Computed values

- Zr$_6$MoIn (space group R$\bar{3}$): DFT-r2SCAN cell volume V (hexagonal axes, 24 atoms) 527.0 Å³
- SrTa2O6 (space group P-31m): DFT-HSE06 cell volume V 130.2 Å³, number of formula units Z 1, volume per atom 14.47 Å³
- zircon-type YbPO$_4$: MS2 cell volume V (Z = 4) 278.2 Å³
- B2 RuHf (space group Pm$\bar{3}$m): DFT (LDA) cell volume V 32.18 Å³, number of formula units Z 1
- LiPdGaCl$_6$ (space group P$\bar{3}$1c): DFT-PBEsol cell volume V (Z = 2) 351.3 Å³
- Ti$_2$Si$_2$O$_7$ (space group C2/m): DFT-PBEsol cell volume V 240.7 Å³, number of formula units Z 2
- Li$_8$WO$_6$ (space group R$\bar{3}$): DFT-PBE cell volume V (hexagonal axes, Z = 3) 393.4 Å³, volume per atom 8.742 Å³
- Cs4MnGe3Br12 (space group Im-3m): r2SCAN+U+rVV10 cell volume V (40 atoms) 1308 Å³
- RbReO4 (space group I41/a): SevenNet-0 (machine-learned potential) cell volume V 483.0 Å³, number of formula units Z 4, volume per atom 20.12 Å³
- Pt$_2$Pd$_2$In (space group Immm): r2SCAN+D3(BJ) cell volume V (10 atoms) 156.9 Å³
- Pt$_5$Pd (space group Cmmm): DFT-HSE06 cell volume V (12 atoms) 180.6 Å³, volume per atom 15.05 Å³
- ScRu$_4$Sn$_3$ (space group I4/mmm): DFT-PBEsol cell volume V (16 atoms) 256.2 Å³
- KReN2 (space group P63/mmc): DFT-r2SCAN cell volume V 95.52 Å³, number of formula units Z 2, volume per atom 11.94 Å³
- K$_2$RbBiCl$_6$ (space group Fm$\bar{3}$m): DFT-r2SCAN cell volume V 1518 Å³, number of formula units Z 4, volume per atom 37.94 Å³
- WZ InAs: MACE-MPA-0+D3(BJ) (machine-learned potential) cell volume V (Z = 2) 115.0 Å³
- ordered Zr$_{0.5}$Ti$_{0.5}$Ge (space group P2/m): DFT-PBE cell volume V (4 atoms) 72.20 Å³
- C$_3$Si$_5$ (space group Pmm2): DFT-r2SCAN cell volume V (Z = 1) 103.7 Å³, volume per atom 12.97 Å³
- Hf$_4$GaAsN$_2$ (space group P$\bar{6}$m2): PET-OMAD-S (machine-learned potential) cell volume V 120.8 Å³, number of formula units Z 1
- Bi$_{25}$GaO$_{39}$ (space group P1): DFT-r2SCAN cell volume V (Z = 1) 1073 Å³, volume per atom 16.51 Å³
- Na2ScSbSe2S2 (space group P2/m): vdW-DF cell volume V (Z = 1) 196.5 Å³
- In7P3As3Sb (space group Imm2): DFT-r2SCAN cell volume V 788.5 Å³, number of formula units Z 2, volume per atom 28.16 Å³
- NbOCl$_2$Br (space group C2/m): r2SCAN+D3(BJ) cell volume V (20 atoms) 481.1 Å³
- Tl2PbSnICl5 (space group Pmmm): DFT-PBE cell volume V 384.7 Å³, number of atoms in the cell 10
- Rb$_2$SnCl$_4$F$_2$ (space group C2/m): r2SCAN+rVV10 cell volume V (Z = 2) 437.4 Å³